First-principles data

NaLiMg2I6 (No. 8)
functional: r2SCAN
unit-cell volume: 754.9 Å³
number of formula units Z: 2

Pb4ICl7 (Pm)
functional: PBE+D3(BJ)
unit cell volume (12 atoms): 324.8 Å³

Sr2HfTiO6 (No. 87)
functional: r2SCAN
unit cell volume (20 atoms): 255.7 Å³

L12 Ni3Ge
functional: PBE
unit cell volume: 45.83 Å³
number of atoms in the cell: 4

Zr4SiGe3Te2Se2 (No. 42)
functional: HSE06
unit-cell volume: 990.4 Å³
number of formula units Z: 4

Pb2ZrTiO6 (No. 25)
functional: HSE06
unit cell volume (10 atoms): 138.7 Å³
volume per atom: 13.87 Å³

CsLiMgAs (P-3m1)
functional: r2SCAN
unit cell volume (Z = 2): 257.0 Å³

Sc2HfCu (No. 123)
functional: OFR2
unit cell volume: 78.55 Å³
number of atoms in the cell: 4

LiCrSe2 (No. 166)
functional: OFR2
conventional cell volume (hexagonal axes, Z = 3): 214.8 Å³

Mg2ScAl3O8 (No. 166)
functional: r2SCAN
volume of the conventional unit cell (hexagonal axes, Z = 3): 422.4 Å³
volume per atom: 10.06 Å³

FeSbO4 (No. 18)
functional: r2SCAN+U
unit-cell volume (12 atoms): 130.8 Å³
volume per atom: 10.90 Å³

Al2PAs (No. 160)
functional: PBEsol
conventional cell volume (hexagonal axes): 259.9 Å³
number of formula units Z: 3
volume per atom: 21.66 Å³